When the sodium calcium cobalt fluoride Na2CaCo2F8 (R-3m) is calculated with r²SCAN (remark: another spin order may be lower), the total magnetic moment is 6.01 μB per formula unit.

We ran r²SCAN on MnFe4SiB2 (I4/mcm) and found that its total magnetic moment is 11.0 μB per formula unit.

We ran r²SCAN on the Tb-Ni-Ga compound TbNiGa (Pnma) (remark: 4f moments left out) and found that its total magnetic moment is 0.00 μB per formula unit.

When Fe3VO6 (Ima2) is calculated with r2SCAN+U, the total magnetic moment is 0.00 μB per formula unit.

We ran r²SCAN on the nickel iron nitride NiFe7N2 (P4/mmm) (remark: another spin order may be lower) and found that its total magnetic moment is 19.62 μB per formula unit.

When the Eu-Mg-Ga compound EuMg5Ga2 (Immm) is calculated with PBEsol (remark: another spin order may be lower), the total magnetic moment is 6.93 μB per formula unit.

We ran r2SCAN+rVV10 on the hafnium chloride Hf3Cl10 (C2/m) and found that its total magnetic moment is 0.00 μB per formula unit.

When MgNbO3 (R-3) is calculated with r²SCAN, the total magnetic moment is 0.00 μB per formula unit.

We ran r²SCAN on YMn2Si2 (I4/mmm) and found that its total magnetic moment is 0.00 μB per formula unit.

When Y5B2 (Cmmm) is calculated with r²SCAN (remark: the magnetic order is undecided), the total magnetic moment is 0.59 μB per formula unit.

We ran HSE06 on the cerium palladium silicide CePd2Si2 (I4/mmm) (remark: other calculations of this phase find no net moment) and found that its total magnetic moment is 1.00 μB per formula unit.

We ran r²SCAN on Al2(B3O7)(OH) (Pnma) and found that its total magnetic moment is 0.00 μB per formula unit.